Simulation summary

At the r²SCAN level, intermetallic Ir3Co in #221 (fixed Ir3Rh cell) shows a net magnetization of 0.75 μB per atom.